We ran r²SCAN on Ir4SnCeBa8O24 (R-3m) and found that its D_calc is 7.60 g cm⁻³, its E_compound − E_competing phases is 9 meV per atom and its cohesive energy of the solid is 5.35 eV atom⁻¹. We ran r2SCAN+rVV10 on intermetallic Ba3Ir (Cmmm) and found that its ⟨q_Bader⟩(Ba) is 0.67 e and its ⟨q_Bader⟩(Ir) is -2.02 e. When WCoP8 (tungsten cobalt phosphide) (P-31c) is calculated with r²SCAN, the occupation n_5d per W atom is 5.3, the band center ε_5d − E_F of occupied W states is -2.83 eV, the occupation n_3d per Co atom is 7.9, the band center ε_3d − E_F of occupied Co states is -2.52 eV, the occupation n_3p per P atom is 3.4 and the band center ε_3p − E_F of occupied P states is -5.06 eV. When Ce3OsSi (Fmmm) is calculated with r²SCAN, the bulk modulus B_0 is 84 GPa.